Computed values

We ran HSE on PbSn2Po3 [Immm, #71] and found that its theoretical E_g is 0.0 eV.

We ran r2SCAN+rVV10 with HSE06 band edges on a Fm-3m aluminum (100) contact on Pmmm potassium aurate (010) (remark: this method failed a lab check: a barrier's change between two metals on one substrate) and found that its electron barrier height is 1.96 eV and its hole barrier height is 0.944 eV.

We ran r2SCAN+SOC on SrPdAuSi2 [I-4m2, #119] (-2.4% strain applied along the [110] axis) and found that its electronic DOS in a window of about ±0.2 eV centered on the Fermi energy is 0.422 states/eV per atom, its strain-induced change in total energy is 3.296 meV/atom and its stress along the uniaxial loading direction (positive for tension) is -2.434 GPa.

When the neutral V_P defect (next to 1 Al, 2 Ga and 1 P) in GaAlP2 [P2_1/m, #11] (32-site supercell, all Δμ = 0 relative to the elemental phases) is calculated with HSE (remark: doubtful: it includes the strain energy of another functional's geometry), the formation enthalpy is 2.9 eV.

When Na2BeO2 [Ibam, #72] (compare: mixture) is calculated with BEEF-vdW against the same mixture relaxed again, the ΔE vs. competing-phase mixture (BEEF-vdW) is 6 meV/atom.

When mobile holes (h⁺) in KAuS [Cmcm, #63] is calculated with HSE06+SOC, the maximum PF/τ at 300 K is 11 ×10¹⁰ W/(m K² s), the maximum PF/τ at 600 K is 26 ×10¹⁰ W/(m K² s) and the maximum PF/τ at 900 K is 38 ×10¹⁰ W/(m K² s).

We ran r²SCAN on Ni3Pt2 [R-3m, #166] and found that its DOS at the Fermi level is 0.70 per eV per atom.

When C16H22CuN4O10 [P-1, #2] is calculated with r2SCAN+rVV10, the hole mass 5° off [1−10] is 20 mₑ.

When NiSO4 [Pmn2_1, #31] is calculated with r2SCAN+U, the mean force-constant self-term for Ni is 161 N/m, the mean force-constant self-term for S is 1223 N/m and the mean force-constant self-term for O is 374 N/m.

We ran HSE on PtTeSe4 [C2/m] and found that its theoretical E_g is 0.4 eV.

We ran r²SCAN on SrPt4P6 [C2/c] and found that its electron effective mass m_e* at 8° to [101] is 0.20 mₑ, its electron effective mass along the b axis is 0.42 mₑ and its electron effective mass m_e* at 26° to [10−1] is 0.52 mₑ.

When La7Co2In2 [Cmmm] is calculated with r²SCAN, the magnitude of C_Q(In) is 114 MHz and the highest In NQR frequency is 18.8 MHz.

We ran r²SCAN on Sr3Pd2Au2Sn4 [Immm, #71] and found that its plasma energy ħω_p is 3.69 eV, its √⟨v_F²⟩ is 5.19 ×10⁵ m/s, its figure of merit ρ_0λ is 20.1 ×10⁻¹⁶ Ω m², its lowest Drude plasma frequency is 2.34 eV, its maximum plasma frequency is 4.26 eV and its resistivity scaling figure of merit ρλ for the best axis is 15.9 ×10⁻¹⁶ Ω m².

We ran r²SCAN on NiCu3 [Fm-3m] and found that its imaginary dielectric function ε_2 (interband only) at 0.5 eV is 45, its imaginary dielectric function ε_2 (interband only) at 0.75 eV is 26, its imaginary dielectric function ε_2 (interband only) at 1 eV is 28, its imaginary dielectric function ε_2 (interband only) at 1.25 eV is 31, its imaginary dielectric function ε_2 (interband only) at 1.5 eV is 23 and its imaginary dielectric function ε_2 (interband only) at 2 eV is 17.

We ran HSE on TaP2 [P6/mmm] and found that its theoretical E_g is 0.0 eV.

When Fm-3m SrF2(110) on Cmcm Sr2Ta2O7(010) is calculated with r2SCAN+rVV10 with HSE06 band edges, the valence band step from Sr2Ta2O7 to SrF2 is -2.62 eV and the conduction band step from Sr2Ta2O7 to SrF2 is 2.09 eV.

When Ta2N [P-31m] is calculated with Eliashberg theory (on r2SCAN's linear response, with PBEsol's spin-orbit correction), the linear specific heat coefficient γ_el (r2SCAN, incl. any SOC correction) is 3.03 mJ/(mol K²), the anisotropic Eliashberg T_c (r2SCAN, with any spin-orbit correction) is 0.5 K, the electron-phonon mass enhancement parameter λ at the r2SCAN level, after any spin-orbit coupling correction is 0.42, the T_c (iso. Eliashberg, r2SCAN, incl. any SOC correction) is 0.5 K, the clean-limit λ_L (r2SCAN, SOC-corrected where applicable) is 61 nm and the r2SCAN superconducting coherence length in the clean limit, including any spin-orbit correction is 1055 nm.

We ran r2SCAN+rVV10 on ZrSn2Se4 [Pbam, #55] and found that its n-type DOS effective mass is 2.3 mₑ, its effective density of states at the conduction band edge at 300 K is 8.8e+19 cm^-3, its gap to the next-higher conduction band is 0.00 eV, its effective mass (holes) is 0.54 mₑ, its m_dh* is 0.93 mₑ and its effective density of states at the valence band edge at 300 K is 2.2e+19 cm^-3.

When mobile holes (h⁺) in Ag2InF5 [Cmcm, #63] is calculated with HSE06+SOC, the absolute Seebeck coefficient S(T = 900 K) at doping level N = 1e+18 cm⁻³ is 801 μV/K, the absolute Seebeck coefficient S(T = 900 K) at doping level N = 1e+19 cm⁻³ is 603 μV/K, the absolute Seebeck coefficient S(T = 900 K) at doping level N = 1e+20 cm⁻³ is 404 μV/K and the absolute Seebeck coefficient S(T = 900 K) at doping level N = 1e+21 cm⁻³ is 204 μV/K.

We ran r2SCAN+SOC on CB electrons in C5H7O2Tl [Iba2, #45] and found that its absolute Seebeck coefficient S(T = 600 K) at doping level N = 1e+18 cm⁻³ is -672 μV/K, its absolute Seebeck coefficient S(T = 600 K) at doping level N = 1e+19 cm⁻³ is -474 μV/K, its absolute Seebeck coefficient S(T = 600 K) at doping level N = 1e+20 cm⁻³ is -278 μV/K and its absolute Seebeck coefficient S(T = 600 K) at doping level N = 1e+21 cm⁻³ is -108 μV/K.

When NpH2Br6 [Pnnm, #58] is calculated with r2SCAN+rVV10, the maximum integrated spin magnetization within an atomic sphere is 2.94 Bohr magnetons.

When W2Rh5Pt5 [C2/m, #12] is calculated with r²SCAN, the unscreened Drude plasma energy is 3.41 eV, the minimum principal-axis bare plasma energy ħω_p,min is 2.99 eV, the plasmonic figure of merit −ε′/ε″ at 633 nm is 0.17, the solar absorptance α_s (opaque) is 29 %, the visible light transmission (VLT) through a 10 nm film is 8 % and the width of the photon-energy range with hyperbolic dispersion is 0.00 eV.

We ran r2SCAN+rVV10 on a film of P2_13 rhodium silicide (110) on Pbam calcium orthostannate (101), coincidence cell 2 (remark: this method failed a lab check: work of separation) and found that its work of separation is 1.62 J m-2.

We ran HSE on ZnIn3AsSe4 [P1, #1] (50% unlike-species pairs, P1 ordering) and found that its cell volume per atom is 28 Å3/atom.

We ran r2SCAN+SOC on Ba5Hf4S13 [I4/mmm, #139] and found that its r2SCAN gap with SOC is 0.91 eV.

When CB electrons in ZnSnTeO6 [P321, #150] is calculated with r2SCAN+SOC, the absolute Seebeck coefficient S(T = 300 K) at doping level N = 1e+18 cm⁻³ is -325 μV/K, the absolute Seebeck coefficient S(T = 300 K) at doping level N = 1e+19 cm⁻³ is -144 μV/K and the absolute Seebeck coefficient S(T = 300 K) at doping level N = 1e+20 cm⁻³ is -39 μV/K.

When mobile holes (h⁺) in CdZnO2 [Pna2_1, #33] is calculated with r2SCAN+SOC (remark: The undoped crystal's own electrons and holes change the coefficient by 10 μV/K or more up to 10¹⁹ per cm³ at 600 K and up to 10²⁰ at 900 K, and the second set's often at heavier doping and lower temperature too. Those values, of which some even have their sign reversed, hang on the gap, and on giving electrons and holes the same relaxation time. r2SCAN usually makes a gap too narrow. HSE06 gives these bands a gap of 1.59 eV), the maximum PF/τ at 300 K with a Seebeck coefficient of at least 100 μV/K in magnitude is 12 ×10¹⁰ W/(m K² s).

When EuMgGe [Pnma, #62] is calculated with r²SCAN, the Ge 4p orbital occupancy per atom is 3.6 and the mean energy of the filled germanium 4p states measured from the Fermi level is -2.02 eV.

When Pd3NiAu2 [P4/mmm, #123] is calculated with EAM (force field), the bulk modulus B_0 is 170 GPa.

When Co3Pt2 [Fdd2, #43] is calculated with r²SCAN, the μ_Pt is 0.41 Bohr magnetons.

We ran r2SCAN+rVV10 on CaCoOS [P6_3mc, #186] and found that its bulk modulus B_0 is 81 GPa.

When PbInTiBr6 [P1, #1] is calculated with r2SCAN+U+rVV10, the μ_Ti is 0.88 Bohr magnetons.